At the r2SCAN level, ordered MgS0.5Te0.5 in Pmc21, orthorhombic shows a volume of the unit cell (8 atoms) of 221.1 Å³.

At the PBEsol level, Ta2HfN3 in P-3m1, trigonal shows a volume of the unit cell (Z = 1) of 64.68 Å³.